DFT results

Calculations on A15 Nb$_{3}$Pt (space group Pm$\bar{3}$n) with DFT (LDA) yield a unit-cell volume of 132.3 Å³ and a number of formula units Z of 2. With PET-OMat-S+D3(BJ) (machine-learned potential), we obtain for Cs$_{3}$KAg$_{4}$Ti$_{2}$Te$_{8}$ (space group Amm2) a volume of the unit cell of 1214 Å³, a number of atoms in the cell of 36 and a volume per atom of 33.73 Å³. Calculations on H$_{4}$GeNBr$_{3}$ (space group R3) with DFT (LDA) (remark: doubtful: it relaxed to a cell whose proportions differ from the given one's by over 8%) yield a unit cell volume (hexagonal axes, Z = 3) of 463.6 Å³. With SevenNet-l3i5 (machine-learned potential), we obtain for layered perovskite LiLaNb$_{2}$O$_{7}$ (space group I$\bar{4}$m2) a unit-cell volume of 310.6 Å³, a number of formula units Z of 2 and a volume per atom of 14.12 Å³.